rev-vdW-DF2 run on Hf4SnSe8Te2 (space group #156) finished: cell volume = 392.7 Å³, number of formula units Z = 1, volume per atom = 26.18 Å³
PBEsol+D3(BJ) run on zinc-blende InP (space group F-43m) finished: cell volume = 201.4 Å³, number of atoms in the cell = 8
PET-MAD-S 1.6 (machine-learned potential) run on cubic gallium monoarsenide finished: cell volume = 182.6 Å³, number of atoms in the cell = 8
rev-vdW-DF2 run on Ga2TeSe (space group P63mc) finished: cell volume (8 atoms) = 223.1 Å³